Simulation summary

R8 silicon by PBE => unit cell volume (hexagonal axes, 24 atoms) 436.9 Å³